At the DFT-r2SCAN level, LuRuB2 in No. 62 shows a cell volume V of 189.8 Å³ and a number of formula units Z of 4.
At the DFT-r2SCAN level, Ca2AuIn8 in No. 123 shows a volume of the conventional unit cell (Z = 1) of 277.0 Å³.